| Formula | Symmetry | Functional | Result |
|---|---|---|---|
| VNi2Cu | P4/mmm | r2SCAN meta-GGA | unscreened Drude plasma frequency ħω_p 5.29 eV; smallest eigenvalue of the unscreened plasma frequency tensor 4.96 eV; first (lowest) plasmon energy 12.13 eV; −ε′/ε″ (633 nm) 0.21; solar absorptance of an opaque sample 33 %; T_vis of a 10 nm film 17 % |
| ordered YNi2Sb0.5As1.5 | P-4m2 | r2SCAN meta-GGA | unscreened Drude plasma frequency ħω_p 3.51 eV; first (lowest) plasmon energy 17.49 eV; solar absorptance of an opaque sample 46 %; T_vis of a 10 nm film 27 %; width of the hyperbolic frequency range 0.00 eV; average interband contribution to Im(ε) in the 800–2500 nm range 30 |
| Ta3Rh4In | Pmma | r2SCAN meta-GGA | unscreened Drude plasma frequency ħω_p 2.98 eV; smallest eigenvalue of the unscreened plasma frequency tensor 2.52 eV; first (lowest) plasmon energy 14.27 eV; solar absorptance of an opaque sample 40 %; T_vis of a 10 nm film 21 %; width of the hyperbolic frequency range 0.00 eV |
| Rh3As2 | P-4m2 | r2SCAN meta-GGA | unscreened Drude plasma frequency ħω_p 3.68 eV; smallest eigenvalue of the unscreened plasma frequency tensor 3.55 eV; first (lowest) plasmon energy 20.35 eV; solar absorptance of an opaque sample 46 %; T_vis of a 10 nm film 17 %; width of the hyperbolic frequency range 0.00 eV |
| Ca4Y3S8 | C2/m | r2SCAN meta-GGA | unscreened Drude plasma frequency ħω_p 2.62 eV; smallest eigenvalue of the unscreened plasma frequency tensor 2.09 eV; first (lowest) plasmon energy 1.31 eV; interband threshold energy Eib 3.58 eV; photon-energy span of the clear window above the plasmon 2.27 eV; solar absorptance of an opaque sample 76 % |
| Ta6W5Ir | Immm | r2SCAN meta-GGA | unscreened Drude plasma frequency ħω_p 5.52 eV; smallest eigenvalue of the unscreened plasma frequency tensor 5.21 eV; −ε′/ε″ (633 nm) 0.11; solar absorptance of an opaque sample 37 %; T_vis of a 10 nm film 20 %; width of the hyperbolic frequency range 0.00 eV |
| Sc4Co3Pt | R-3m | r2SCAN meta-GGA | unscreened Drude plasma frequency ħω_p 4.47 eV; first (lowest) plasmon energy 13.26 eV; solar absorptance of an opaque sample 49 %; T_vis of a 10 nm film 26 %; width of the hyperbolic frequency range 0.00 eV; average interband contribution to Im(ε) in the 800–2500 nm range 12 |
| Ni4Rh | I4/m | r2SCAN meta-GGA | unscreened Drude plasma frequency ħω_p 5.45 eV; −ε′/ε″ (633 nm) 0.60; solar absorptance of an opaque sample 27 %; T_vis of a 10 nm film 16 %; width of the hyperbolic frequency range 0.00 eV; average interband contribution to Im(ε) in the 800–2500 nm range 54 |
| SrNi10P6 | Pnma | r2SCAN meta-GGA | unscreened Drude plasma frequency ħω_p 1.62 eV; smallest eigenvalue of the unscreened plasma frequency tensor 1.32 eV; first (lowest) plasmon energy 18.93 eV; −ε′/ε″ (633 nm) 0.25; solar absorptance of an opaque sample 42 %; T_vis of a 10 nm film 29 % |
| Ca2Ir5Si4 | Fmmm | r2SCAN meta-GGA | unscreened Drude plasma frequency ħω_p 4.04 eV; smallest eigenvalue of the unscreened plasma frequency tensor 1.99 eV; first (lowest) plasmon energy 19.26 eV; −ε′/ε″ (633 nm) 0.12; solar absorptance of an opaque sample 45 %; T_vis of a 10 nm film 36 % |
| Sc3PdPt2In3 | P-62m | r2SCAN meta-GGA | unscreened Drude plasma frequency ħω_p 3.88 eV; smallest eigenvalue of the unscreened plasma frequency tensor 2.92 eV; first (lowest) plasmon energy 11.86 eV; solar absorptance of an opaque sample 45 %; T_vis of a 10 nm film 22 %; width of the hyperbolic frequency range 0.00 eV |
| Ca4InGe3 | Pmm2 | r2SCAN meta-GGA | unscreened Drude plasma frequency ħω_p 2.49 eV; smallest eigenvalue of the unscreened plasma frequency tensor 0.73 eV; first (lowest) plasmon energy 12.85 eV; solar absorptance of an opaque sample 58 %; T_vis of a 10 nm film 30 %; width of the hyperbolic frequency range 0.53 eV |